When Nb₂MoWO₁₀ (P-4m2, No. 115) is calculated with PBEsol, the unit-cell volume is 195.4 Å³, the number of formula units Z is 1 and the volume per atom is 13.96 Å³.

When Ca₄NBiTe (Cmcm, No. 63) is calculated with PET-OMAD-S (machine-learned potential), the cell volume (28 atoms) is 722.4 Å³.

We ran MACE-MPA-0 (machine-learned potential) on TaPt₅ (C2/m, No. 12) and found that its conventional cell volume (Z = 2) is 189.8 Å³.

When La₂Cr₂B₃ (Cmm2, No. 35) is calculated with r2SCAN, the unit-cell volume is 1039 Å³ and the number of atoms in the cell is 56.

When YPbPO (P4/mmm) is calculated with PBE, the unit cell volume (4 atoms) is 83.92 Å³ and the volume per atom is 20.98 Å³.

When Ti (P6/mmm) is calculated with GFN1-xTB (tight binding), the cell volume (3 atoms) is 54.55 Å³.

When Y₂Re₄Si₂BC (C2/m, No. 12) is calculated with MACE-MPA-0 (machine-learned potential), the volume of the unit cell is 319.9 Å³, the number of atoms in the cell is 20 and the volume per atom is 16.00 Å³.

When Nb6BC3 (Amm2) is calculated with r2SCAN, the unit cell volume is 244.5 Å³, the number of atoms in the cell is 20 and the volume per atom is 12.23 Å³.